Within r²SCAN, LaO(O2) [No. 63] is found to have a cell volume V (16 atoms) of 215.4 Å³ and a volume per atom of 13.46 Å³.
Within r²SCAN+U, NaLi3F4 [No. 139] is found to have a volume of the unit cell of 147.2 Å³ and a number of formula units Z of 2.